formula; symmetry; system; theory; remark; result
CaGdAlO4; C2/m; -; DFT-PBE; -; average volume per atom 11.7 Å3/atom
Os(0001) at +0.5% strain, 25 °C, 100 Pa; -; -; VASP (RPBE); counted from water less hydrogen; energy of oxygen in the adsorbed state 0.04 eV
RaBa2Sb2; Pnma; -; DFT-HSE06; -; theoretical Eg 0.84 eV
Ga2PSb; R3m; -; PET-OMat-S (machine-learned potential); -; average volume per atom 25.3 Å3/atom
Ag2CuIn; P3m1; (11-20) facet, 8.9 Å slab; DFT-PBEsol; -; surface formation energy 0.69 J m-2
ScZr; Pmmn; -; DFT-r2SCAN; -; "ρ 4.72 g cm⁻³; energy above the convex hull of competing phases 15 meV atom⁻¹; cohesion energy 4.85 eV per atom; N(EF) 1.35 per eV per atom"
tetragonal MnCuAs; P4/nmm; -; DFT-r2SCAN; -; formation enthalpy -0.17 eV per atom
Pt7Ag; Fm-3m; -; DFT-r2SCAN; -; "ρ 19.83 g cm⁻³; energy above the convex hull of competing phases 6 meV atom⁻¹; cohesion energy 5.34 eV per atom; N(EF) 1.24 per eV per atom"